Simulation summary

Crystal, Symmetry, Theory, Distance to the convex hull [meV per atom], E_coh per atom [eV atom⁻¹], Density [g cm⁻³], observed
ZnS (zinc(II) sulfide), "P3m1, trigonal", r2SCAN, 0.0, 3.19, 4.13, "ZnS (phase not stated): cohesive energy 143.4 kcal/mol; ZnS (wurtzite, P63mc): density 4.075 g/cm³"